Calculated properties

HSE06 predicts that monoclinic F6 Mg1 Sn2 (#14) has a calculated electronic band gap of 5.23 eV.

HSE06 predicts that rhombohedral Sb3 Sn1 Zn3 (#148) has a calculated electronic band gap of 0.00 eV.